Computed values

compound & space group & case & functional & result \\
\hline
Ca2CuAu4Si3 & P-4m2 & - & r²SCAN & average atomic basin volume of calcium from Bader analysis 13.8 Å³; average atomic basin volume of copper from Bader analysis 14.1 Å³; average atomic basin volume of gold from Bader analysis 25.0 Å³; average atomic basin volume of silicon from Bader analysis 15.7 Å³ \\
CsRbLiInH$_{6}$ & P3m1 & -1.6% isotropic strain within the (0001) plane & PBEsol & static relative permittivity 10.2 \\
Ba$_{2}$MgAu & P4/mmm & - & r²SCAN & unscreened plasma energy of the conduction electrons 4.15 eV; minimum Drude plasma frequency over polarization directions 4.05 eV; energy of the lowest plasmon mode 8.38 eV; solar absorptance of an opaque sample 43 %; VLT (10 nm film) 36 %; energy width ΔE of the hyperbolic window 0.00 eV \\
Hf$_{6}$FeCo$_{5}$ & Immm & - & r²SCAN & Hf 5d projected DOS at the Fermi level (states/eV per Hf atom) 0.41; Fe 3d projected DOS at the Fermi level (states/eV per Fe atom) 0.29; Co 3d projected DOS at the Fermi level (states/eV per Co atom) 0.16 \\